Calculated properties

InTaI6 (space group C2/m) by r2SCAN+rVV10 → magnitude of e²qQ/h at the Ta site 869 MHz, Ta NQR frequency ν_NQR (highest line) 186 MHz
P6₃/mmc AuSn(10-11) on I-42m Cu₂CdSiTe₄(001) by r2SCAN+rVV10 with HSE06 band edges (remark: this method failed a lab check: a barrier's change between two metals on one substrate) → n-type SBH 0.31 eV, p-type SBH 0.83 eV
tetragonal Fe₂MnAl (space group I4mm, #107), dilute Te solute by DFT-r2SCAN (remark: it replaces Al; with a chemical potential of -0.63 eV for the replaced atom) → dissolution energy from the elemental solute 0.93 eV
Mn5As (space group C2/m) by DFT-r2SCAN → Fermi-level DOS projected onto Mn 3d orbitals (per eV per Mn atom) 0.56, Fermi-level DOS projected onto As 4s orbitals (per eV per As atom) 0.009, Fermi-level DOS projected onto As 4p orbitals (per eV per As atom) 0.12
tetragonal BaPdGeSi₂ (space group I4mm, #107) by DFT-r2SCAN → number of 5p electrons per barium atom in filled states 5.9, Ba 5p-band center vs. E_F (occupied states) -13.32 eV, number of 4d electrons per palladium atom in filled states 9.3, Pd 4d-band center vs. E_F (occupied states) -3.89 eV, number of 4s electrons per germanium atom in filled states 1.5, Ge 4s-band center vs. E_F (occupied states) -8.39 eV
monoclinic Ca₂Au₂Zn₃ (space group C2/m, #12) by DFT-r2SCAN → single-crystal elastic constant C46 -0.9 GPa
orthorhombic yttrium orthoaluminate, neutral point defect V_O, O-rich growth conditions, 4c site at fractional coordinates (0.48, 0.25, 0.58) by DFT-r2SCAN → unrelaxed formation energy E_f 7.10 eV, total magnetic moment change ΔM 0.0 μB
L12 Pt3Pb (space group Pm-3m) by DFT-PBEsol → density of states within about 0.4 eV of the Fermi energy 0.343 states/eV per atom, G_VRH 52.63 GPa, VRH-averaged elastic modulus E 145.4 GPa, C11 255.3 GPa, C12 179.0 GPa, C44 65.32 GPa
rhombohedral Cs₃Rb₃MgF₈ (space group R-3m, #166) by DFT-HSE06 → calculated min. direct gap 6.32 eV, calculated SOC-corrected band gap 6.31 eV
RhNiCd2 (space group P4/mmm) by MACE-MPA-0 (machine-learned potential) (remark: doubtful: it relaxed to a cell whose proportions differ from the given one's by over 8%) → minimum optical phonon frequency ω_min at the Γ point (imaginary modes negative) 62.68 cm-1
tetragonal Hg₃BeSe₄ (space group I-42m, #121), electrons by r2SCAN with spin–orbit coupling (remark: The undoped crystal's own electrons and holes change the coefficient by 10 μV/K or more up to 10¹⁸ per cm³ at 600 K and up to 10¹⁸ at 900 K, and the second set's often at heavier doping and lower temperature too. Those values hang on the gap, and on giving electrons and holes the same relaxation time. r2SCAN usually makes a gap too narrow. HSE06 gives these bands a gap of 0.71 eV) → S (600 K, doping 1e+18 cm⁻³) -185 μV/K, S (600 K, doping 1e+19 cm⁻³) -88 μV/K
trigonal SrCa(SO₄)₂ (space group P-3m1, #164) by r2SCAN shifted to the HSE06 gap → n(E ⊥ c) at 589 nm 1.57, refractive index n_c at 589 nm 1.59
cubic AlW₄Se₈ (space group F-43m, #216) by DFT-r2SCAN → K_0 91 GPa
rhombohedral CdAl₄As₄Se (space group R3m, #160), calculated at 300 K by DFT-r2SCAN → median mean free path of heat carriers 80 nm, thermal-conductivity-weighted median phonon group velocity 2.4 km s⁻¹, τ_median of heat-conducting phonons 36 ps
orthorhombic LuFeB₄ (space group Pbam, #55) by r2SCAN with spin–orbit coupling → orbital magnetic moment of iron with spins along c 0.044 μB
hexagonal La₃(TeO₆)(BO₃) (space group P6₃, #173) by DFT-r2SCAN → largest component of the Pockels tensor 0.76 pm/V, maximum n³r 5.58 pm/V, highest n³r normalized by the relative permittivity in the field direction 0.41 pm/V
trigonal ZrS₂O₆ (space group P-3m1, #164), cell parameters taken from ZrSe₂O₆ by evGW@r2SCAN → calculated lowest direct band-gap energy E_dir 6.397 eV
rhombohedral potassium hexafluoroiridate(V) (space group R-3, #148) by DFT-r2SCAN (remark: has imaginary modes) → maximum imaginary frequency in the phonon spectrum (given as negative) -25 cm-1, highest phonon frequency ω_max 683 cm-1, highest Γ-point LO phonon wavenumber 681 cm-1
triclinic Y₃MoN₅ (space group P-1, #2) by DFT-r2SCAN → magnetic moment 0.0 Bohr magnetons per atom
Ag2PbSnBr6 (space group R-3) by r2SCAN+rVV10 → electron effective mass m_n* (density of states) 1.5 mₑ, effective conduction band density of states (300 K) 4.8e+19 cm⁻³, energy difference between the first and second conduction bands 0.47 eV, hole mass 0.49 mₑ, valence-band density-of-states effective mass 0.46 mₑ, N_V (300 K) 7.8e+18 cm⁻³
La3CuAu (space group Cmcm) by DFT-r2SCAN → DOS(E_F) 0.86 per eV per atom
AlₓGa₁₋ₓAs (x = 0.125)/Al₀.₈₁₂₅Ga₀.₁₈₇₅As₀.₇₅Sb₀.₂₅ interface on a (001) GaAs substrate by HSE06 with spin–orbit coupling → CBM of Al₀.₈₁₂₅Ga₀.₁₈₇₅As₀.₇₅Sb₀.₂₅ relative to Al₀.₁₂₅Ga₀.₈₇₅As 0.056 eV, VBM of Al₀.₁₂₅Ga₀.₈₇₅As relative to Al₀.₈₁₂₅Ga₀.₁₈₇₅As₀.₇₅Sb₀.₂₅ -0.076 eV, calculated band gap of Al₀.₁₂₅Ga₀.₈₇₅As 1.439 eV, calculated band gap of Al₀.₈₁₂₅Ga₀.₁₈₇₅As₀.₇₅Sb₀.₂₅ 1.419 eV
tetragonal MgP₂ (space group I4₁22, #98) by DFT-r2SCAN → cell volume per atom 21 Å^3/atom
BaSr2GaO4F (space group I4/mcm) by DFT-HSE06 → calculated min. direct gap 5.86 eV, calculated SOC-corrected band gap 5.75 eV